Formula	Symmetry	Method	Result
TaCu3Zn2	P4/mmm	GGA-PBEsol	cell volume V 78.26 Å³; number of atoms in the cell 6; volume per atom 13.04 Å³
Ca2PdO3	Immm	GGA-PBE	unit cell volume (Z = 2) 162.5 Å³